DFT results

Co$_{3}$GeAl$_{2}$ in No. 123; PBEsol; cell volume (Z = 1): 68.63 Å³
AgHg$_{2}$AlTe$_{4}$ in No. 121; r²SCAN; cell volume V: 527.7 Å³; number of formula units Z: 2
MoTaGe₂Si₂ in I4₁md; r2SCAN+SOC; unit cell volume (24 atoms): 353.8 Å³
FeNiB$_{2}$ in No. 26; PBEsol; cell volume: 61.31 Å³; number of atoms in the cell: 8